Pb4Lu2O7 (P21, No. 4) by r²SCAN -> formation energy from the elements -2.21 eV/atom
ordered W0.5Mo0.5Te2 (Cmm2, No. 35) by r²SCAN + SOC (remark: The undoped crystal's own electrons and holes change the coefficient by 10 μV/K or more up to 10¹⁹ per cm³ at 900 K, and the second set's often at heavier doping and lower temperature too. Those values hang on the gap, and on giving electrons and holes the same relaxation time. r2SCAN usually makes a gap too narrow. HSE06 gives these bands a gap of 1.07 eV) -> σaa/τ at zero doping and T = 600 K 0.0027 ×10¹⁸ per Ω m s, σaa/τ at zero doping and T = 900 K 0.079 ×10¹⁸ per Ω m s, σb/τ (undoped, 600 K) 0.0012 ×10¹⁸ per Ω m s, σb/τ (undoped, 900 K) 0.038 ×10¹⁸ per Ω m s, intrinsic c-axis conductivity normalised by the relaxation time τ at 600 K 0.0032 ×10¹⁸ per Ω m s, intrinsic c-axis conductivity normalised by the relaxation time τ at 900 K 0.094 ×10¹⁸ per Ω m s
CaCoGe (P4/nmm, No. 129) by r²SCAN -> bulk modulus 65 GPa
Ca2Zr3O8 (C2/m, No. 12), Al substitutional on Zr, 2a site (0, 0, 0), most favorable growth conditions for the defect by r²SCAN with HSE06 band edges (remark: further charges may be stable) -> charge-state +1 formation energy (EF at the VB maximum) 0.90 eV, charge-state 0 formation energy (EF at the VB maximum) 1.76 eV, charge-state -1 formation energy (EF at the VB maximum) 3.29 eV
Mo2CrFe3 (R-3m, No. 166) by r²SCAN -> volume 12.9 Å³/atom
LaY3Pt2 (Pmc21) by r²SCAN -> shear modulus of elasticity 20.2 GPa, Young's modulus 55.0 GPa, Poisson's ratio (μ) 0.37, theoretical density 8.45 g/cm3, bulk modulus 67.8 GPa, AU 0.77
Cd3ZnS2Te2 (R3m, No. 160), +0.5% equibiaxial strain in (0001) by PBEsol (remark: doubtful: the gap is so narrow that the bands may be crossed or inverted) -> calculated Eg^dir 0.081 eV
Ti4MnSe8 (F-43m), (001) surface, 5.2 Å film by r²SCAN -> workfunction 4.86 eV
Heusler MnCo2Ge, As substitutional on Mn, As doping level: 25% by PBEsol+DMFT -> largest long-lived d-shell local moment in the paramagnetic state 3.488 μ_B, largest equal-time local magnetic moment of any d shell 3.650 μ_B
CuGe2As3 (Cc, No. 9), (0 1 0)-oriented surface, film thickness 11.9 Å by vdW-DF2 -> workfunction 4.88 eV
TaNb2Ge6 (C222, No. 21) by r²SCAN -> volume 16.1 Å³/atom
Ti2Ga2Al (P4/m, No. 83), (1 0 0)-oriented surface by r²SCAN+rVV10 -> workfunction 4.53 eV
Li6Y(BO3)3 (P21/c, No. 14) by r²SCAN -> calculated band-gap energy 5.42 eV
SrCuTeF (P4/nmm, No. 129) by r²SCAN + SOC -> intrinsic S at 900 K -402 μV/K
Sr6Pd2Cu (C2/m, No. 12) by r²SCAN+rVV10 -> ħω_p (intraband, unscreened) 3.01 eV, lowest of the three principal unscreened plasma energies 2.66 eV, energy of the lowest plasmon mode 4.48 eV, photon-energy span of the clear window above the plasmon 0.00 eV, plasmonic figure of merit −ε′/ε″ at 633 nm 1.1, solar-weighted absorptance of an optically thick sample 41 %
CuMg5Cl12 (C2/m, No. 12) by r²SCAN+U+rVV10 -> Cu 3d orbital occupancy per atom 9.3, occupied Cu 3d band centre relative to the VBM -3.41 eV, Cl 3p orbital occupancy per atom 5.7, occupied Cl 3p band centre relative to the VBM -1.99 eV
SrPtCu (Imma, No. 74) by r²SCAN -> ħω_p (intraband, unscreened) 3.50 eV, lowest of the three principal unscreened plasma energies 3.40 eV, energy of the lowest plasmon mode 11.65 eV, plasmonic figure of merit −ε′/ε″ at 633 nm 0.26, solar-weighted absorptance of an optically thick sample 41 %, daylight transmission at 10 nm thickness 29 %
Rh2PdPt3 (P4/mmm) by r²SCAN + SOC -> magnetic anisotropy constant K 3.84 MJ/m³
HfO(SO4) (C2/c) by r²SCAN shifted to the HSE06 gap -> index of refraction at 589 nm along a principal axis tilted 32° from a 1.70, b-axis refractive index at 589 nm 1.76, refractive index (589 nm, 30° from c) 1.80
CuMg2WO6 (P21/c, No. 14) by r²SCAN -> cohesive energy with SOC 5.44 eV/atom
Cr2GaGe (P21/m, No. 11) by r²SCAN -> total magnetic moment per atom 0.00 μ_B/atom
BaIrSnO6 (P312), on the lattice of BaIrGeO6 by MACE-MPA-0 (machine-learned potential) -> lowest optical-branch frequency at the BZ center (negative for an imaginary mode) 76.16 cm⁻¹
amorphous Sn57In43 oxide by r²SCAN+rVV10 (remark: a learned potential made the glass; this method failed its lab check; its conductivities tend to be low) -> κAF(100 K) 0.440 W/mK, κAF(150 K) 0.579 W/mK, κAF(200 K) 0.677 W/mK, κAF(250 K) 0.745 W/mK, κAF(400 K) 0.851 W/mK, κAF(500 K) 0.883 W/mK
Sc4TiZn5 (P4/mmm, No. 123) by r²SCAN (remark: metallic, and in good metals electrons carry most of the heat) -> ratio of bulk modulus to shear modulus 1.72, longitudinal sound velocity vL 5.48 km s⁻¹, transverse acoustic velocity 3.13 km s⁻¹, average acoustic velocity 3.48 km s⁻¹, θD 397 K, κL,min 0.96 W/mK